[HSE06 + spin-orbit coupling] PtBaF in R-3m, holes: (PF/τ)_max (300 K) = 50 ×10¹⁰ W/(m K² s), (PF/τ)_max (600 K) = 81 ×10¹⁰ W/(m K² s), (PF/τ)_max (900 K) = 95 ×10¹⁰ W/(m K² s)
[r2SCAN + spin-orbit coupling] AlInZnO4 in Cmcm, holes: (PF/τ)_max (300 K) = 10 ×10¹⁰ W/(m K² s), (PF/τ)_max (600 K) = 29 ×10¹⁰ W/(m K² s), (PF/τ)_max (900 K) = 45 ×10¹⁰ W/(m K² s)
[r2SCAN + spin-orbit coupling] PbSr2 in Pnma, holes (remark: The undoped crystal's own electrons and holes change the coefficient by 10 μV/K or more up to 10¹⁹ per cm³ at 600 K and up to 10²⁰ at 900 K, and the second set's often at heavier doping and lower temperature too. Those values, of which some even have their sign reversed, hang on the gap, and on giving electrons and holes the same relaxation time. r2SCAN usually makes a gap too narrow. HSE06 gives these bands a gap of 0.12 eV): (PF/τ)_max (300 K) = 4.4 ×10¹⁰ W/(m K² s), (PF/τ)_max (600 K) = 9.4 ×10¹⁰ W/(m K² s), (PF/τ)_max (900 K) = 12 ×10¹⁰ W/(m K² s)
[r2SCAN + spin-orbit coupling] HfCu2Ba2S5 in C2/m, electron carriers (remark: The undoped crystal's own electrons and holes change the coefficient by 10 μV/K or more up to 10¹⁹ per cm³ at 600 K and up to 10¹⁹ at 900 K, and the second set's often at heavier doping and lower temperature too. Those values hang on the gap, and on giving electrons and holes the same relaxation time. r2SCAN usually makes a gap too narrow. HSE06 gives these bands a gap of 1.07 eV): peak τ-scaled power factor σS²/τ at 300 K under the constraint abs(S) ≥ 100 μV K⁻¹ = 5.1 ×10¹⁰ W/(m K² s)